{"compound": "SrSn2I6", "space_group": "C2/m", "method": "r2SCAN+rVV10", "C44 [GPa]": 6.7, "C55 [GPa]": 6.6, "C66 [GPa]": 6.9, "C15 [GPa]": 1.9, "C25 [GPa]": 0.6, "C35 [GPa]": 2.3}
{"compound": "Y3Mg4", "space_group": "I4/mmm", "method": "r²SCAN", "C11 [GPa]": 67.8, "C12 [GPa]": 14.7, "C13 [GPa]": 35.7, "C33 [GPa]": 57.7, "C44 [GPa]": 44.6, "C66 [GPa]": 21.9}
{"compound": "C8H18Br4Si2", "space_group": "P-1", "method": "r2SCAN+rVV10", "C11 [GPa]": 13.7, "C12 [GPa]": 6.3, "C13 [GPa]": 7.8, "C22 [GPa]": 17.9, "C23 [GPa]": 5.4, "C33 [GPa]": 17.6}
{"compound": "CuMnTiS4", "space_group": "Imma", "method": "r²SCAN", "C11 [GPa]": 143, "C12 [GPa]": 51.2, "C13 [GPa]": 67.5, "C22 [GPa]": 143, "C23 [GPa]": 75.5, "C33 [GPa]": 118}
{"compound": "Ge2SbO6", "space_group": "C2/c", "method": "r²SCAN", "C11 [GPa]": 110, "C12 [GPa]": 41.7, "C13 [GPa]": 12.1, "C22 [GPa]": 117, "C23 [GPa]": 38.9, "C33 [GPa]": 127}
{"compound": "Ag2BiAsS4", "space_group": "Imma", "method": "r²SCAN", "C44 [GPa]": 23.6, "C55 [GPa]": 22.4, "C66 [GPa]": 21.2}
{"compound": "Ag5Al4", "space_group": "P-1", "method": "r²SCAN", "C44 [GPa]": 50.9, "C55 [GPa]": 45.4, "C66 [GPa]": 40.3, "C14 [GPa]": -0.3, "C15 [GPa]": 6.8, "C16 [GPa]": 1.7}
{"compound": "Ti2Zn3Ga3", "space_group": "Pmmm", "method": "r²SCAN", "C11 [GPa]": 220, "C12 [GPa]": 65.2, "C13 [GPa]": 69.6, "C22 [GPa]": 217, "C23 [GPa]": 66.8, "C33 [GPa]": 222}
{"compound": "Ba5Re3O15F", "space_group": "P63cm", "method": "r²SCAN", "C11 [GPa]": 106, "C12 [GPa]": 50.6, "C13 [GPa]": 44.7, "C33 [GPa]": 77.0, "C44 [GPa]": 21.4}
{"compound": "NiRhTe4", "space_group": "C2/m", "method": "r2SCAN+rVV10", "C11 [GPa]": 62.2, "C12 [GPa]": 43.2, "C13 [GPa]": 37.6, "C22 [GPa]": 126, "C23 [GPa]": 41.9, "C33 [GPa]": 117}
{"compound": "CuSc5Se8", "space_group": "F-43m", "method": "r²SCAN", "C11 [GPa]": 87.5, "C12 [GPa]": 56.5, "C44 [GPa]": 28.4}
{"compound": "Ce2ReC2", "space_group": "Pnma", "method": "r²SCAN", "C44 [GPa]": 53.0, "C55 [GPa]": 69.4, "C66 [GPa]": 48.0}
{"compound": "CoVO3", "space_group": "P-1", "method": "r2SCAN+U", "C24 [GPa]": 11.6, "C25 [GPa]": 5.4, "C26 [GPa]": 1.1, "C34 [GPa]": 8.6, "C35 [GPa]": 9.2, "C36 [GPa]": -2.1}
{"compound": "In3Ga2Bi2", "space_group": "C2/m", "method": "r2SCAN+rVV10", "C11 [GPa]": 66.7, "C12 [GPa]": 36.9, "C13 [GPa]": 34.4, "C22 [GPa]": 47.8, "C23 [GPa]": 31.6, "C33 [GPa]": 51.0}
{"compound": "La2Bi4O9", "space_group": "C2", "method": "r²SCAN", "C44 [GPa]": 24.8, "C55 [GPa]": 36.8, "C66 [GPa]": 29.5, "C15 [GPa]": -14.2, "C25 [GPa]": -7.3, "C35 [GPa]": -21.3}
{"compound": "Ru2O5", "space_group": "C2/m", "method": "r²SCAN", "C46 [GPa]": 2.4}
{"compound": "Nb6Co16Si7", "space_group": "Fm-3m", "method": "r²SCAN", "C11 [GPa]": 411, "C12 [GPa]": 139, "C44 [GPa]": 132}
{"compound": "Ca3Tl", "space_group": "Fm-3m", "method": "r²SCAN", "C11 [GPa]": 31.6, "C12 [GPa]": 20.1, "C44 [GPa]": 21.9}
{"compound": "BeCN2", "space_group": "Cm", "method": "r2SCAN+rVV10 and r2SCAN", "C44 [GPa]": 205, "C55 [GPa]": 67.4, "C66 [GPa]": 26.2, "C15 [GPa]": -14.0, "C25 [GPa]": -45.1, "C35 [GPa]": -183}
{"compound": "monoclinic Cu2SiS3", "method": "r²SCAN", "C11 [GPa]": 152, "C12 [GPa]": 60.6, "C13 [GPa]": 52.2, "C22 [GPa]": 157, "C23 [GPa]": 54.0, "C33 [GPa]": 157}
{"compound": "Zr8Ir", "space_group": "I4/mmm", "method": "r²SCAN", "C11 [GPa]": 116, "C12 [GPa]": 112, "C13 [GPa]": 86.4, "C33 [GPa]": 132, "C44 [GPa]": 40.8, "C66 [GPa]": 44.4}
{"compound": "CaYAgTe3", "space_group": "P21/m", "method": "r2SCAN+rVV10", "C11 [GPa]": 54.3, "C12 [GPa]": 23.7, "C13 [GPa]": 35.9, "C22 [GPa]": 88.9, "C23 [GPa]": 29.0, "C33 [GPa]": 56.6}
{"compound": "Zr4FeAu", "space_group": "P4/mcc", "method": "r²SCAN", "C11 [GPa]": 149, "C12 [GPa]": 124, "C13 [GPa]": 75.9, "C33 [GPa]": 149, "C44 [GPa]": 35.1, "C66 [GPa]": 30.9}
{"compound": "Y4GeSbTe2", "space_group": "P2/m", "method": "r2SCAN+rVV10", "C11 [GPa]": 120, "C12 [GPa]": 34.1, "C13 [GPa]": 45.0, "C22 [GPa]": 123, "C23 [GPa]": 45.9, "C33 [GPa]": 104}
{"compound": "LaBi3Se6", "space_group": "P21/m", "method": "r2SCAN+rVV10", "C44 [GPa]": 12.1, "C55 [GPa]": 9.6, "C66 [GPa]": 24.9, "C15 [GPa]": 2.1, "C25 [GPa]": 3.9, "C35 [GPa]": -0.2}
{"compound": "Sr8In2P", "space_group": "C2/m", "method": "r²SCAN", "C44 [GPa]": 11.3, "C55 [GPa]": 10.1, "C66 [GPa]": 17.0, "C15 [GPa]": 2.9, "C25 [GPa]": -0.8, "C35 [GPa]": 3.2}
{"compound": "La2Ir4GaSb3", "space_group": "P-4m2", "method": "r²SCAN", "C11 [GPa]": 205, "C12 [GPa]": 96.5, "C13 [GPa]": 126, "C33 [GPa]": 219, "C44 [GPa]": 55.0, "C66 [GPa]": 44.8}
{"compound": "Ga11O15N", "space_group": "P1", "method": "r²SCAN", "C44 [GPa]": 124, "C55 [GPa]": 118, "C66 [GPa]": 57.9, "C14 [GPa]": 0.2, "C15 [GPa]": 22.0, "C16 [GPa]": -1.1}
{"compound": "K2B4O7", "space_group": "P-1", "method": "r²SCAN", "C44 [GPa]": 25.1, "C55 [GPa]": 26.9, "C66 [GPa]": 25.0, "C14 [GPa]": -6.8, "C15 [GPa]": 3.0, "C16 [GPa]": -4.9}
{"compound": "NdRhSn", "space_group": "P-62m", "method": "r²SCAN", "C11 [GPa]": 140, "C12 [GPa]": 94.5, "C13 [GPa]": 86.0, "C33 [GPa]": 156, "C44 [GPa]": 48.7}
{"compound": "Y6MnBi2", "space_group": "P-62m", "method": "r2SCAN+rVV10", "C11 [GPa]": 107, "C12 [GPa]": 36.1, "C13 [GPa]": 37.6, "C33 [GPa]": 77.1, "C44 [GPa]": 43.5}
{"compound": "Mg5GaSn6", "space_group": "Cmmm", "method": "r²SCAN", "C11 [GPa]": 60.3, "C12 [GPa]": 54.7, "C13 [GPa]": 38.4, "C22 [GPa]": 60.7, "C23 [GPa]": 37.5, "C33 [GPa]": 72.8}